DFT results

- kyawthuite (bismuth antimonate), Cr_{Sb}: r²SCAN with HSE06 band edges trap level Et − Ev (+/2+) 0.85 eV, trap depth Ec − Et (+/2+) 3.44 eV, trap level Et − Ev (0/+) 1.40 eV, trap depth Ec − Et (0/+) 2.89 eV, trap level Et − Ev (-/0) 1.79 eV, trap depth Ec − Et (-/0) 2.51 eV
- LiCa2C3H (P4/mbm, #127), V_{Li}: r²SCAN with HSE06 band edges trap level Et − Ev (-/0) 0.01 eV, trap depth Ec − Et (-/0) 1.99 eV
- Be1 Cd1 Se2 (Pna21, #33), V_{Se}, site 4a: 0.11 0.15 0.6: DD-RSH-CAM trap level Et − Ev (0/2+) 1.66 eV, trap depth Ec − Et (0/2+) 1.64 eV
- M'-lutetium tantalate, V_{O}, 4g site at (0.27, 0.43, -0.0): DD-RSH-CAM (remark: further charges may be stable) trap level Et − Ev (0/2+) 4.56 eV, trap depth Ec − Et (0/2+) 2.40 eV, trap level Et − Ev (-/0) 5.80 eV, trap depth Ec − Et (-/0) 1.15 eV, trap level Et − Ev (2-/-) 6.09 eV, trap depth Ec − Et (2-/-) 0.86 eV